Simulation summary

NbLu2KO6 [#146] by PBEsol -> unit cell volume (hexagonal axes) 416.3 Å³, number of formula units Z 3
Sc2CaO4 [#62] by r2SCAN -> unit cell volume (Z = 4) 328.4 Å³, volume per atom 11.73 Å³
Al2CuTi3 [#123] by EAM (force field) -> unit cell volume (Z = 1) 98.81 Å³
MnCuYGe2 [#119] by HISS -> unit cell volume 179.8 Å³, number of formula units Z 2
FeK2O3 [#15] by r2SCAN+U -> unit cell volume (Z = 4) 366.5 Å³
Zn4HgTe5 [#82] by r2SCAN -> unit cell volume 595.8 Å³, number of formula units Z 2
InAgPdAu [#47] by HSE06 -> unit cell volume (4 atoms) 70.04 Å³
In2AlMg [#119] by HSE06 -> unit cell volume (Z = 2) 179.0 Å³
C2Si3 [Cm] by Tersoff (force field) -> unit cell volume 239.3 Å³, number of atoms in the cell 20, volume per atom 11.96 Å³
Al4Au3Ba2As [#115] by vdW-DF-cx -> unit cell volume 222.5 Å³, number of formula units Z 1, volume per atom 22.25 Å³
K2IrF6 [P-3m1] by MACE-MPA-0 (machine-learned potential) -> unit cell volume (9 atoms) 147.1 Å³
Hf2CN [P2/m] by PBE -> unit cell volume (Z = 3) 146.0 Å³, volume per atom 12.17 Å³
Li2KF3 [#71] by r2SCAN+SOC -> unit cell volume 136.5 Å³, number of atoms in the cell 12
NiYBN [#129] by r2SCAN -> unit cell volume (8 atoms) 90.72 Å³
BiGe2SbTe5 [P3m1] by r2SCAN+rVV10 -> unit cell volume 275.0 Å³, number of formula units Z 1
LaAgZn2 [Fm-3m] by r2SCAN -> unit cell volume 330.7 Å³, number of atoms in the cell 16